First-principles data

CsKO in R3m; r2SCAN+rVV10; field gradient Vzz (Cs) -1.00 ×10²¹ V/m²; field gradient's asymmetry (Cs) 0.00; quadrupole coupling size (Cs) 0.083 MHz; highest NQR line (Cs) 0.018 MHz; field gradient Vzz (K) 5.16 ×10²¹ V/m²; field gradient's asymmetry (K) 0.00
orthorhombic Al2Ca2O9Sn2 in Pbcn, no. 60, silicon incorporated on the aluminum sublattice (Si_Al); r2SCAN with HSE06 band edges (remark: further charges may be stable); unpaired electrons (charge +1) 0.00; unpaired electrons (charge 0) 1
cubic ScSe (100)/orthorhombic La2TiO5 (100) junction; r2SCAN+rVV10 (remark: this method failed a lab check: work of separation); work of separation 1.52 J/m²
trigonal CeK3O8V2 in P-3m1, no. 164; r2SCAN+U; net moment 0.07 μB/atom
trigonal ordered Si0.5Ge0.375Sn0.125 in P3m1, no. 156; TM; volume 22.3 Å³/atom
monoclinic CoF6Ge2 in C2/c, no. 15; r2SCAN+U; net moment 0.33 μB/atom
Li6Ce4F19 in I23; r2SCAN+U; electrons per atom (filled shells, Ce 5d) 1.0; band centre from the Fermi level (filled shells, Ce 5d) -5.51 eV; electrons per atom (filled shells, F 2p) 5.6; band centre from the Fermi level (filled shells, F 2p) -4.54 eV
Sc2TiO5 in Cmc21; r2SCAN meta-GGA; density 3.62 g/cm³; cohesive energy 7.03 eV/atom
monoclinic I6KRb5 in C2/m, no. 12; r2SCAN+rVV10; electron density of states mass 0.34 m_e; effective density of conduction states at 300 K 4.9e+18 per cm³; distance to the next conduction band 1.37 eV; hole mass 2.5 m_e; hole density of states mass 4.4 m_e; effective density of valence states at 300 K 2.3e+20 per cm³
orthorhombic NiSiV in Pnma, no. 62, (100)-oriented surface, V-terminated, with Ni beneath; r2SCAN meta-GGA; tensile surface stress averaged over directions -0.5 N/m
tetragonal O6Sr3Y2 in I4/mmm, no. 139; DFT (PBEsol); energy of formation -3.03 eV/atom
orthorhombic Sn3V12W in Pmmm, no. 47; r2SCAN meta-GGA; electrons per atom (filled shells, Sn 5p) 3.2; band centre from the Fermi level (filled shells, Sn 5p) -3.41 eV
monoclinic F5Ge2O in C2/m, no. 12; r2SCAN + spin-orbit coupling; valence spin splitting 0.00 meV; valence spin splitting coefficient α 0.00 eV Å; conduction spin splitting 0.00 meV; conduction spin splitting coefficient α 0.00 eV Å
tetragonal CdP2 (cadmium diphosphide) in I4122, no. 98, oxygen incorporated on the phosphorus sublattice (O_P); DD-RSH-CAM (remark: further charges may be stable); transition level above valence band (+1/-1) 1.33 eV; transition level below conduction band (+1/-1) 0.12 eV
orthorhombic GeInLa in Cmcm, no. 63; r2SCAN meta-GGA; mean Bader basin volume (La) 23.9 Å³; mean Bader basin volume (In) 25.8 Å³; mean Bader basin volume (Ge) 27.7 Å³
sodalite-type Mg4N12P6S, mobile electrons; HSE06 + spin-orbit coupling; Seebeck coefficient at 900 K (doping 1e+18 per cm³) -552 μV/K; Seebeck coefficient at 900 K (doping 1e+19 per cm³) -355 μV/K; Seebeck coefficient at 900 K (doping 1e+20 per cm³) -172 μV/K; Seebeck coefficient at 900 K (doping 1e+21 per cm³) -74 μV/K
tetragonal Al3As2CuSe2 in P-4m2, no. 115, (001)-oriented surface; r2SCAN meta-GGA; surface ionization energy 6.00 eV
orthorhombic Ba3GaGe3 in Imm2, no. 44; r2SCAN meta-GGA; states at the Fermi level 0.38 per eV per atom
hexagonal Al3Ca3NiSi2 in P-62m, no. 189; r2SCAN meta-GGA; quadrupole coupling size (Ni) 12.9 MHz; highest NQR line (Ni) 6.47 MHz; field gradient Vzz (Al) -1.57 ×10²¹ V/m²; field gradient's asymmetry (Al) 0.23; quadrupole coupling size (Al) 5.57 MHz; highest NQR line (Al) 1.65 MHz
trigonal As2Mg7MnO14 in P3, no. 143; r2SCAN+U+rVV10; density 3.89 g/cm³; energy above competing phases 98 meV/atom
monoclinic Al8Ca3Pd3 in C2/m, no. 12; r2SCAN meta-GGA; resistivity times mean free path along worst axis 57.0 ×10⁻¹⁶ Ω m²
monoclinic K2MoRbS4 in C2, no. 5; r2SCAN+rVV10; net moment 0.12 μB/atom
tetragonal CdCu2S4Si in I-42m, no. 121; HSE06 hybrid DFT; lattice constant a 5.473 Å; lattice constant c 10.38 Å
trigonal ScSiTe3 in P-31m, no. 162; DFT-LDA (remark: without LO-TO splitting); top optical phonon 518 cm-1